According to PBE+U, Na$_{2}$Ti$_{3}$CrO$_{9}$ (C2/m) has a unit-cell volume of 757.8 Å³ and a number of formula units Z of 4.

At the AM05 level, Sc2HfRu3Si3 (Amm2) shows a unit-cell volume of 271.6 Å³ and a number of formula units Z of 2.

According to r²SCAN+rVV10, Sn$_{2}$As$_{2}$Se$_{5}$ (P3m1) has a unit-cell volume of 222.9 Å³ and a number of atoms in the cell of 9.

At the r2SCAN level, AgAuCdGeTe4 (I-4) shows a unit-cell volume of 511.7 Å³ and a number of formula units Z of 2.

At the SevenNet-l3i5 (machine-learned potential) level, Sn2HfRuO6 (P4/mmm) shows a unit-cell volume (10 atoms) of 133.5 Å³.

At the PBEsol level, ordered In$_{0.2}$Ga$_{0.8}$P (I$\bar{4}$m2) shows a unit-cell volume of 421.3 Å³ and a number of atoms in the cell of 20.

According to r2SCAN, Cu4MnHgGe2Te8 (Amm2) has a unit-cell volume (32 atoms) of 905.0 Å³.

According to LDA, copper gallium selenide (CuGaSe$_{2}$) (Pmn2$_{1}$) has a unit-cell volume (8 atoms) of 169.3 Å³.

At the r2SCAN level, Bi12MnO20 (I222) shows a unit-cell volume of 1061 Å³ and a number of atoms in the cell of 66.

At the mBEEF level, La$_{5}$CSe$_{4}$ (I4) shows a unit-cell volume (20 atoms) of 541.3 Å³ and a volume per atom of 27.06 Å³.

According to PBEsol, CdHg$_{2}$SeTe$_{2}$ (Cmc2$_{1}$) has a unit-cell volume (Z = 4) of 776.0 Å³.

At the PBEsol level, AgCuClBr (P3m1) shows a unit-cell volume (4 atoms) of 93.32 Å³.

At the vdW-DF-cx level, MoGaOF$_{2}$ (P4/mmm) (remark: doubtful) shows a unit-cell volume of 69.42 Å³ and a number of atoms in the cell of 5.

According to revPBE, ordered HgTe$_{0.25}$Se$_{0.25}$S$_{0.5}$ (Cm) has a unit-cell volume of 500.6 Å³, a number of atoms in the cell of 16 and a volume per atom of 31.29 Å³.

According to PBE+D3(BJ), HfVS$_{4}$ (P$\bar{3}$m1) has a unit-cell volume of 227.2 Å³ and a number of atoms in the cell of 12.

At the SevenNet-l3i5 (machine-learned potential) level, Mg$_{6}$S$_{2}$SeTe$_{3}$ (P3m1) shows a unit-cell volume (Z = 1) of 349.6 Å³ and a volume per atom of 29.14 Å³.

According to PBE, MnAs$_{2}$ (Pnnm) has a unit-cell volume of 95.88 Å³ and a number of formula units Z of 2.

According to r²SCAN+rVV10, BaIn$_{4}$Se$_{7}$ (Pc) has a unit-cell volume of 732.2 Å³ and a number of atoms in the cell of 24.

According to PET-OMAD-S (machine-learned potential), Nb$_{3}$Mo$_{3}$Al$_{2}$ (R32) has a unit-cell volume (hexagonal axes, Z = 3) of 381.3 Å³ and a volume per atom of 15.89 Å³.

At the r2SCAN level, KBe$_{4}$As$_{3}$ (P4/mmm) shows a unit-cell volume (Z = 1) of 139.5 Å³.

At the HSEsol level, EuGe2-type barium disilicide shows a unit-cell volume (3 atoms) of 74.07 Å³ and a volume per atom of 24.69 Å³.

According to PBEsol, TiVO$_{4}$ (C222$_{1}$) has a unit-cell volume (Z = 4) of 262.5 Å³.

According to r2SCAN, LiRhPdAs (P4/nmm) has a unit-cell volume of 107.6 Å³ and a number of formula units Z of 2.

At the PBE level, Ga$_{4}$Al$_{4}$NP$_{7}$ (Cm) shows a unit-cell volume (Z = 2) of 625.5 Å³.

At the MS0 level, CuAg$_{2}$SbTe$_{4}$ (Cmmm) shows a unit-cell volume (16 atoms) of 383.8 Å³.

At the PBEsol level, BaAl$_{2}$PtAu (I4mm) shows a unit-cell volume of 215.8 Å³, a number of formula units Z of 2 and a volume per atom of 21.58 Å³.

According to PET-MAD-S 1.6 (machine-learned potential), Ag$_{3}$AuCd$_{2}$Ge$_{2}$S$_{4}$Se$_{4}$ (C2) has a unit-cell volume (32 atoms) of 792.1 Å³ and a volume per atom of 24.75 Å³.

According to HSE12s+SOC, W$_{2}$MoSiC$_{4}$ (P3m1) has a unit-cell volume of 95.15 Å³, a number of atoms in the cell of 8 and a volume per atom of 11.89 Å³.

According to r2SCAN, Li$_{2}$CdSiSe$_{3}$Te (Cm) has a unit-cell volume (Z = 2) of 406.4 Å³.

At the r²SCANh level, Ba2Cu2HfS5 (C2/m) shows a unit-cell volume of 445.2 Å³, a number of atoms in the cell of 20 and a volume per atom of 22.26 Å³.

According to r2SCAN, Ru2NiAl2 (I4mm) has a unit-cell volume (Z = 2) of 127.9 Å³.

At the PET-OMAD-S (machine-learned potential) level, GaSn$_{2}$N (P6$_{3}$/mmc) shows a unit-cell volume (Z = 2) of 149.7 Å³ and a volume per atom of 18.71 Å³.